DFT results

Calculations on orthorhombic Be3MgSe3Te (space group Pmn2_1) (carriers: holes) with HSE06 yield a smallest eigenvalue of the HSE06 hole effective mass tensor of 0.65 m0, a HSE06 hole effective mass along the heaviest direction of 1.00 m0, an assured DOS mass m_d* for holes from HSE06 of 0.80 m0, a p-type Fermi surface complexity factor calculated with the HSE06 hybrid functional of 1.0, an assured hole Fermi surface complexity factor (HSE06) of 1.0 and a minimum vertical separation between the two highest valence bands near the VBM (HSE06) of 0.02 eV. Calculations on interstitial antimony in rhombohedral BiSbTe3 (space group R3m) with HSE06 (remark: further charges may be stable) yield a transition level (-/3+) above E_v of 0.62 eV and a transition level (-/3+) below E_c of 0.02 eV. With r2SCAN, we obtain for tetragonal In8Sn (space group I4/mmm) an average net Bader charge per In atom of 0.02 e and an average net Bader charge per Sn atom of -0.18 e. With r2SCAN, we obtain for SrMg4Ge2 (space group P42/mnm) an E_f of -0.39 eV/atom. Calculations on a (210) slab of cubic Ba2InNbO6 (space group Fm-3m) with r2SCAN yield an E_surf of 1.30 J/m^2. Calculations on monoclinic AsSc5Te5 (space group C2/m) with r²SCAN+rVV10 yield a theoretical E_gap of 0.00 eV. With r²SCAN+rVV10, we obtain for orthorhombic CrInSe3 (space group Cmc2_1) a theoretical E_g (direct) of 1.18 eV. Calculations on hexagonal BaCuP (space group P-6m2) with r2SCAN yield a plasma energy ħω_p of 0.64 eV, a √⟨v_F²⟩ of 2.24 ×10⁵ m/s, an interconnect figure of merit ρλ of 311 ×10⁻¹⁶ Ω m², a lowest Drude plasma frequency of 0.30 eV, a largest intraband plasma frequency of 0.76 eV and a ρλ along the most favorable axis of 234 ×10⁻¹⁶ Ω m². Calculations on electron transport in orthorhombic MgO6Pt3 (space group Cmmm) with r²SCAN with spin–orbit coupling (remark: The undoped crystal's own electrons and holes change the coefficient by 10 μV/K or more up to 10²⁰ per cm³ at 600 K and up to 10²⁰ at 900 K, and the second set's often at heavier doping and lower temperature too. Those values, of which some even have their sign reversed, hang on the gap, and on giving electrons and holes the same relaxation time. r2SCAN usually makes a gap too narrow. HSE06 gives these bands a gap of 1.21 eV) yield a 900 K Seebeck coefficient when doped to 1e+18 carriers per cubic centimeter of 229 μV/K, a 900 K Seebeck coefficient when doped to 1e+19 carriers per cubic centimeter of 210 μV/K, a 900 K Seebeck coefficient when doped to 1e+20 carriers per cubic centimeter of -42 μV/K and a 900 K Seebeck coefficient when doped to 1e+21 carriers per cubic centimeter of -230 μV/K. Calculations on orthorhombic CuNi3 (space group Cmmm) with r2SCAN yield a plasma energy ħω_p of 6.86 eV, a √⟨v_F²⟩ of 4.49 ×10⁵ m/s, an interconnect figure of merit ρλ of 5.74 ×10⁻¹⁶ Ω m², a lowest Drude plasma frequency of 6.16 eV, a largest intraband plasma frequency of 7.35 eV and a ρλ along the most favorable axis of 4.61 ×10⁻¹⁶ Ω m². Calculations on CsMnN2 (space group Cmce) with r2SCAN yield a d_NN(Mn–N) of 1.74 angstrom and a d_NN(Cs–N) of 3.04 angstrom. Calculations on tetragonal AsBaRu (space group P4/nmm) ((001)-plane biaxial strain: +1%) with PBEsol yield a lowest zone-center optical phonon frequency (negative if imaginary) of 65.02 cm⁻¹. Calculations on rhombohedral MgPd4Sb2Sr (space group R-3m) with r2SCAN yield a wavelength at the reflectance minimum of 660 nm and a reflectance R(λ_dip) of 54 %. Calculations on Tl2SnVF6 (space group Pmmn) with r²SCAN with spin–orbit coupling yield a magnetic polarization J (spin only) of 0.19 T. Calculations on I4/mmm Ba2ZrO4(110) on Pmc21 AlGaN2(100) [wurtzite (11-20)] with r²SCAN+rVV10 with HSE06 band edges yield a valence band offset of Ba2ZrO4 with respect to AlGaN2 of -0.776 eV and a conduction band offset of Ba2ZrO4 with respect to AlGaN2 of -0.555 eV. Calculations on monoclinic Al3C3Cr4Ti2 (space group C2/c) with r2SCAN yield a theoretical E_gap of 0.00 eV.